Calculated properties

DFT-r2SCAN run on tetragonal CaAgAl6 (P4/mmm) finished: Im ε_inter at ħω = 3 eV = 22, Im ε_inter at ħω = 5 eV = 3.4
DFT-r2SCAN run on orthorhombic La4Pt3Si (Pmm2) finished: Im ε_inter at ħω = 0.5 eV = 42, Im ε_inter at ħω = 0.75 eV = 33, Im ε_inter at ħω = 1 eV = 28, Im ε_inter at ħω = 1.25 eV = 25, Im ε_inter at ħω = 1.5 eV = 22, Im ε_inter at ħω = 2 eV = 14
DFT-r2SCAN run on tetragonal DyNi10Si2 (P4/nmm) finished: Im ε_inter at ħω = 0.5 eV = 93, Im ε_inter at ħω = 0.75 eV = 67, Im ε_inter at ħω = 1 eV = 46, Im ε_inter at ħω = 1.25 eV = 35, Im ε_inter at ħω = 1.5 eV = 29, Im ε_inter at ħω = 2 eV = 23
DFT-r2SCAN run on Ni6GaGe (P4/mmm) finished: Im ε_inter at ħω = 3 eV = 8.9, Im ε_inter at ħω = 5 eV = 7.7
DFT-r2SCAN run on orthorhombic La2Ir5Ge3 (Ibam) finished: Im ε_inter at ħω = 3 eV = 14, Im ε_inter at ħω = 5 eV = 9.3
DFT-r2SCAN run on Ti2Ni4GaAl (P-3m1) finished: Im ε_inter at ħω = 3 eV = 21, Im ε_inter at ħω = 5 eV = 6.3
DFT-r2SCAN run on hexagonal LaCo2Si (P63/mmc) finished: Im ε_inter at ħω = 0.5 eV = 49, Im ε_inter at ħω = 0.75 eV = 36, Im ε_inter at ħω = 1 eV = 24, Im ε_inter at ħω = 1.25 eV = 22, Im ε_inter at ħω = 1.5 eV = 22, Im ε_inter at ħω = 2 eV = 17
DFT-r2SCAN run on orthorhombic LaAu10Al2 (Fmmm) finished: Im ε_inter at ħω = 3 eV = 7.5, Im ε_inter at ħω = 5 eV = 6.0
DFT-r2SCAN run on tetragonal ZrZnGe (P4/nmm) finished: Im ε_inter at ħω = 0.5 eV = 47, Im ε_inter at ħω = 0.75 eV = 41, Im ε_inter at ħω = 1 eV = 31, Im ε_inter at ħω = 1.25 eV = 25, Im ε_inter at ħω = 1.5 eV = 22, Im ε_inter at ħω = 2 eV = 18
DFT-r2SCAN run on orthorhombic Sc2ZrNi4Si4 (Immm) finished: Im ε_inter at ħω = 0.5 eV = 32, Im ε_inter at ħω = 0.75 eV = 24, Im ε_inter at ħω = 1 eV = 28, Im ε_inter at ħω = 1.25 eV = 29, Im ε_inter at ħω = 1.5 eV = 24, Im ε_inter at ħω = 2 eV = 20
DFT-r2SCAN run on hexagonal Zr6PdGe2 (P-62m) finished: Im ε_inter at ħω = 0.5 eV = 80, Im ε_inter at ħω = 0.75 eV = 41, Im ε_inter at ħω = 1 eV = 28, Im ε_inter at ħω = 1.25 eV = 29, Im ε_inter at ħω = 1.5 eV = 29, Im ε_inter at ħω = 2 eV = 20
DFT-r2SCAN run on monoclinic Zr2Rh3Zn2 (C2/m) finished: Im ε_inter at ħω = 3 eV = 15, Im ε_inter at ħω = 5 eV = 12
DFT-r2SCAN run on orthorhombic LuNiGe2 (Immm) finished: Im ε_inter at ħω = 3 eV = 15, Im ε_inter at ħω = 5 eV = 11
DFT-r2SCAN run on cubic ZrNiAuIn (F-43m) finished: Im ε_inter at ħω = 3 eV = 15, Im ε_inter at ħω = 5 eV = 9.4
DFT-r2SCAN run on trigonal V4Au2CN (P-3m1) finished: Im ε_inter at ħω = 0.5 eV = 53, Im ε_inter at ħω = 0.75 eV = 39, Im ε_inter at ħω = 1 eV = 44, Im ε_inter at ħω = 1.25 eV = 42, Im ε_inter at ħω = 1.5 eV = 34, Im ε_inter at ħω = 2 eV = 35
DFT-r2SCAN run on hexagonal Sc3Pt2CuIn3 (P-62m) finished: Im ε_inter at ħω = 3 eV = 14, Im ε_inter at ħω = 5 eV = 8.2
DFT-r2SCAN run on orthorhombic Sr3AgAl4 (Pmmn) finished: Im ε_inter at ħω = 3 eV = 12, Im ε_inter at ħω = 5 eV = 3.8
DFT-r2SCAN run on orthorhombic BaLa2NbN4 (Cmcm) finished: Im ε_inter at ħω = 0.5 eV = 28, Im ε_inter at ħω = 0.75 eV = 7.0, Im ε_inter at ħω = 1 eV = 3.9, Im ε_inter at ħω = 1.25 eV = 4.0, Im ε_inter at ħω = 1.5 eV = 2.4, Im ε_inter at ħω = 2 eV = 0.69
DFT-r2SCAN run on rhombohedral Y2NbRh3 (R-3m) finished: Im ε_inter at ħω = 0.5 eV = 44, Im ε_inter at ħω = 0.75 eV = 31, Im ε_inter at ħω = 1 eV = 28, Im ε_inter at ħω = 1.25 eV = 27, Im ε_inter at ħω = 1.5 eV = 27, Im ε_inter at ħω = 2 eV = 23
DFT-r2SCAN run on tetragonal ZnGa2Bi2 (P4/mbm) finished: Im ε_inter at ħω = 0.5 eV = 156, Im ε_inter at ħω = 0.75 eV = 94, Im ε_inter at ħω = 1 eV = 62, Im ε_inter at ħω = 1.25 eV = 41, Im ε_inter at ħω = 1.5 eV = 32, Im ε_inter at ħω = 2 eV = 15
DFT-r2SCAN run on tetragonal BaIrPdIn2 (P4/nmm) finished: Im ε_inter at ħω = 0.5 eV = 49, Im ε_inter at ħω = 0.75 eV = 34, Im ε_inter at ħω = 1 eV = 31, Im ε_inter at ħω = 1.25 eV = 29, Im ε_inter at ħω = 1.5 eV = 20, Im ε_inter at ħω = 2 eV = 16
DFT-r2SCAN run on TiPdB (Cmcm) finished: Im ε_inter at ħω = 0.5 eV = 32, Im ε_inter at ħω = 0.75 eV = 21, Im ε_inter at ħω = 1 eV = 24, Im ε_inter at ħω = 1.25 eV = 22, Im ε_inter at ħω = 1.5 eV = 23, Im ε_inter at ħω = 2 eV = 20
DFT-r2SCAN run on hexagonal SrMgSn (P63mc) finished: Im ε_inter at ħω = 0.5 eV = 0.37, Im ε_inter at ħω = 0.75 eV = 0.25, Im ε_inter at ħω = 1 eV = 0.35, Im ε_inter at ħω = 1.25 eV = 5.5, Im ε_inter at ħω = 1.5 eV = 13, Im ε_inter at ħω = 2 eV = 45
DFT-r2SCAN run on cubic ScTiCo4 (F-43m) finished: Im ε_inter at ħω = 3 eV = 18, Im ε_inter at ħω = 5 eV = 8.3